| Formula | Symmetry | Case | Method | Remark | Result |
|---|---|---|---|---|---|
| Ca3(BO3)2 | R-3c | holes | HSE06+SOC | - | absolute Seebeck coefficient S(T = 300 K) at doping level N = 1e+18 cm⁻³ 659 μV/K; absolute Seebeck coefficient S(T = 300 K) at doping level N = 1e+19 cm⁻³ 461 μV/K; absolute Seebeck coefficient S(T = 300 K) at doping level N = 1e+20 cm⁻³ 265 μV/K; absolute Seebeck coefficient S(T = 300 K) at doping level N = 1e+21 cm⁻³ 93 μV/K |
| Cs3PuBr6 | P21/c | - | r²SCAN+U | - | size of the spin moment per plutonium atom with spin-orbit interaction included 4.64 Bohr magnetons; total spin mag. moment incl. SO coupling 4.86 μB per formula unit |
| Tl(0001)/1L InSe contact | - | - | r²SCAN+rVV10 with HSE06 band edges | this method failed a lab check: a barrier's change between two contacts, against spectra | φBn 0.0568 eV; φBp 2.36 eV |
| tetragonal PaUS4 | I41/amd | - | r2SCAN meta-GGA | - | zz component of the S electric-field-gradient tensor in its principal axis system -1.13 ×10²¹ V/m²; sulfur electric field gradient (EFG) asymmetry parameter 1; absolute value of eQV_zz/h at the sulfur nucleus 1.90 MHz; highest nuclear quadrupole resonance frequency of sulfur 1.10 MHz |